Simulation summary

Pd2AuNiGe2 (#187) was studied in DFT-PBEsol, where its unit cell volume (Z = 1) equals 88.18 Å³.